| Compound | Space group | Theory | Result |
|---|---|---|---|
| gamma-Sr₂GeSe₄ | - | PBEsol+D3(BJ) | cell volume 748.9 Å³; number of formula units Z 4 |
| HfZrN₂ | Pmmn | PET-OMat-S (machine-learned potential) | conventional cell volume 95.51 Å³; number of formula units Z 2; volume per atom 11.94 Å³ |
| CuAu-ordered GaInP2 | P-4m2 | DFT-PBEsol | cell volume V 90.54 Å³; number of formula units Z 1; volume per atom 22.64 Å³ |
| Au₂Rb₆Br₃Cl | C2/m | r²SCAN+rVV10 | unit cell volume 943.4 Å³; number of formula units Z 2; volume per atom 39.31 Å³ |
| Fe₈Mn₃O₁₆ | Ama2 | r²SCAN+U | unit-cell volume (108 atoms) 1191 Å³ |
| Mg3ZnO4 | Cm | SevenNet-l3i5 (machine-learned potential) | unit cell volume 196.5 Å³; number of formula units Z 2 |
| SrBaNa₂P₂ | P4̄m2 | DFT-PBEsol | unit cell volume 179.9 Å³; number of formula units Z 1; volume per atom 29.99 Å³ |
| SnCuAg₂ | P2₁/m | DFT-PBEsol | unit-cell volume 134.3 Å³; number of formula units Z 2; volume per atom 16.78 Å³ |